Within DFT-r2SCAN, the (101) surface of Y3ScAl4 (P4/mmm) (ending in Al over Al) is found to have a work function Φ of 3.94 eV.
Within DFT-r2SCAN, BaPdCuSi (R3m) is found to have a colour parameter L* of 80, a colour parameter a* of -5, a b* (CIELAB color) of 15 and a C* value in CIELAB color space of 16.
Within HSE06 + spin-orbit coupling, positive charge carriers (holes) in LiLa2SbO6 (No. 14) is found to have a Seebeck coefficient at 600 K and a carrier concentration of 1e+18 cm⁻³ of 812 μV/K, a Seebeck coefficient at 600 K and a carrier concentration of 1e+19 cm⁻³ of 614 μV/K, a Seebeck coefficient at 600 K and a carrier concentration of 1e+20 cm⁻³ of 416 μV/K and a Seebeck coefficient at 600 K and a carrier concentration of 1e+21 cm⁻³ of 222 μV/K.
AuInTe4 (No. 2) was studied in DFT-r2SCAN, where its density of states within about 0.4 eV of the Fermi energy equals 0.379 states/eV per atom, its Voigt–Reuss–Hill shear modulus equals 15.77 GPa, its Young's modulus E in the Hill approximation equals 40.10 GPa, its Poisson's ratio νH in the Hill approximation equals 0.271, its longitudinal sound velocity vl (polycrystalline) equals 2.583 km s⁻¹ and its isotropic aggregate VS equals 1.447 km s⁻¹.
Within r2SCAN+U, NiAl2O5 (No. 2) is found to have a density of 4.24 g/cm^3 and an energy above the lowest-energy combination of other phases of 118 meV atom⁻¹.
Within DFT-HSE06, the (001) surface of BaMg2Se3 (Immm) (ending in BaSe over Mg, from the bulk band edges) is found to have a surface ionization potential (IP) of 4.68 eV.
Within r2SCAN+rVV10, RbCaCdCl5 (C2/c) is found to have a valence-band separation Ev1 − Ev2 of 0.00 eV.
KLaSeTe (No. 160) was studied in DFT-PBEsol, where its conduction-band effective mass equals 0.58 m_0.